Computed values

Within GGA-PBEsol, ZnAg3Y4 (P4/mmm) is found to have a cell volume (Z = 1) of 181.1 Å³. ZrPbO3 (Cm) was studied in r²SCAN, where its unit-cell volume (Z = 4) equals 291.5 Å³ and its volume per atom equals 14.58 Å³. Within MACE-MPA-0 (machine-learned potential), Ga2Cu3Au6 (P-1) is found to have a volume of the unit cell of 178.8 Å³, a number of atoms in the cell of 11 and a volume per atom of 16.26 Å³. Within GGA-PBEsol, Al2TeS (P4/mmm) is found to have a volume of the conventional unit cell (4 atoms) of 83.83 Å³.